Calculated properties

Compound	Theory	Remark	EF − Ev at the interface [eV]
NbSc on top of a-SiO₂	r2SCAN with HSE06 band edges	a learned potential made the glass; doubtful	5.84